First-principles data

crystal, space group, system, functional, remark, result
rhombohedral Sn2S3, "R-3m, #166", (0001) face, r2SCAN+rVV10, -, surface formation energy 0.1 J/m²
half-Heusler HfIrSb, -, evaluated at temperature T = 600 K, r2SCAN, -, cubic anharmonicity of the forces at classical thermal amplitudes as a percentage of the harmonic term 17; 100 × τ_4ph⁻¹/τ_total⁻¹ for heat-carrying modes 12; off-diagonal contribution to lattice thermal conductivity in percent 1
rhombohedral Cs3Ho3US8, "R-3m, #166", -, r2SCAN+rVV10, 4f levels left out, energy above the convex hull 0.0 meV atom⁻¹; crystal density 5.11 g/cm3; μ_net without 4f moments 0.00 μB per formula unit
monoclinic Ca4BiAsI2, "P2/m, #10", -, r2SCAN shifted to the HSE06 gap+SOC, -, refractive index in the long-wavelength limit 2.53; ion-clamped dielectric constant 6.41; n at 589 nm 2.95; double refraction at long wavelengths 0.056; Δn at 589 nm 0.272; lowest photon energy with direct absorption coefficient α_dir ≥ 1 μm⁻¹ 1.59 eV
tetragonal Ca5AgAl2, "I4/mcm, #140", -, r2SCAN, -, ΔE_f -0.2 eV per atom
TiO2-II, Pbcn, F on O's site, r2SCAN with HSE06 band edges, further charges may be stable, photoluminescence linewidth at 300 K for recombination of a valence-band hole with the defect in charge state 0 0.59 eV
orthorhombic ordered Mg0.5Zn0.5S, "Pna2_1, #33", -, r2SCAN, -, energy above the convex hull 23 meV atom⁻¹; cohesive energy per atom 3.58 eV per atom; crystal density 3.02 g/cm3
tetragonal NbRh, "P4/mmm, #123", -, r2SCAN, -, minimum niobium–rhodium bond distance d_min 2.79 angstrom
monoclinic ZrO2, "P2_1/c, #14", Y_Zr–Ta_Zr center, HSE06, shallow levels aren't counted, highest stable charge state 1 e; lowest stable net charge -1 e
Mg3Pt2Ga4, C2/m, -, r2SCAN, -, elastic shear modulus 41.1 GPa; Young's modulus 108 GPa; Poisson's ratio 0.32; crystal density 8.16 g/cm3; hydrostatic bulk modulus 98.3 GPa; universal anisotropy 1.2
C10H6F4O4, P21/c, -, r2SCAN+rVV10 shifted to the HSE06 gap, -, "n_b(589 nm) 1.67; refractive index at 589 nm at 11° to the c axis 1.70; n (λ = 589 nm, E at 28° to a) 1.82"
hexagonal Mg3Ru2ZnSn3, "P-62m, #189", -, r2SCAN, -, V_zz(Sn) -8.36 ×10²¹ V/m²; Sn quadrupolar asymmetry parameter η_Q 0.32
Co3Al2Si3O12, Ia-3d, -, AM05, -, calculated electronic band gap 0.6 eV
Nb(100) contact to 1L InSe, -, -, r2SCAN+rVV10, the sheet didn't stay whole, unrelaxed work of adhesion 4.71 J/m²; interfacial separation d_int 1.64 angstrom; contact work function 3.62 eV; sheet-induced vacuum level shift 1.49 eV
amorphous HfSiO4, -, "interstitial O, mean over sites", HSE06, this method missed its lab check; a learned potential made the glass, "vertical (Franck–Condon) +1 → 0 transition level above the VBM 3.57 eV; vertical defect level below E_c, charge state +1 to 0 2.37 eV; vertical (Franck–Condon) -1 → -2 transition level above the VBM 4.35 eV; vertical defect level below E_c, charge state -1 to -2 1.59 eV; vertical (Franck–Condon) -2 → -1 transition level above the VBM 0.54 eV; vertical defect level below E_c, charge state -2 to -1 5.42 eV"
AlN, -, Be_Al–B_Al center, HSE06, -, binding energy of the complex (energy released on pairing) for Fermi level in the middle of the gap -0.01 eV; binding energy of the complex (energy released on pairing) for Fermi level at the conduction band minimum -0.01 eV; binding energy of the complex (energy released on pairing) for neutral pair from neutral constituents 0.49 eV
rhombohedral Ba4BiO6, "R-3c, #167", -, r2SCAN, -, pressure coefficient of the highest-frequency mode 5.9 cm-1/GPa; Grüneisen parameter γ_i of the highest-wavenumber mode 0.98; lowest mode gamma of vibrations at 50 cm-1 or higher 0.89; bulk modulus B 76 GPa
yavapaiite-type BaTi(PO4)2, -, hole-type charge carriers, HSE06+SOC, -, maximum power factor per unit relaxation time (PF/τ) at 300 K 15 ×10¹⁰ W/(m K² s); maximum power factor per unit relaxation time (PF/τ) at 600 K 27 ×10¹⁰ W/(m K² s); maximum power factor per unit relaxation time (PF/τ) at 900 K 33 ×10¹⁰ W/(m K² s)
tetragonal LiAg2VS4, "I-42m, #121", -, HSE06, -, calculated minimum direct band gap 1.55 eV; bandgap calculated with spin–orbit coupling (SOC) 1.14 eV
monoclinic Mg2AlGe, "P2_1/m, #11", -, r2SCAN, -, Fermi-level density of states 0.21 per eV per atom
FeCo2, Cmcm, -, r2SCAN, -, minimum iron–cobalt bond distance d_min 2.42 angstrom; shortest Co–Co distance 2.44 angstrom
cubic TiRhIrIn, "F-43m, #216", -, r2SCAN, -, interband contribution to ε_2 at 0.5 eV 46; interband contribution to ε_2 at 0.75 eV 34; interband contribution to ε_2 at 1 eV 19; interband contribution to ε_2 at 1.25 eV 16; interband contribution to ε_2 at 1.5 eV 19; interband contribution to ε_2 at 2 eV 21
orthorhombic Na2NiPdF8, "Cmmm, #65", -, r2SCAN+U, -, hole effective density of states (Nv) at 300 K 1.1e+21 per cm³; separation of the two highest valence bands in the VBM spin channel 0.08 eV; energy offset to the valence-band maximum of the other spin channel 0.01 eV
monoclinic TaSb4, "C2/c, #15", -, r2SCAN, -, electronic density of states near the Fermi level (within about 0.2 eV) 0.436 states/eV per atom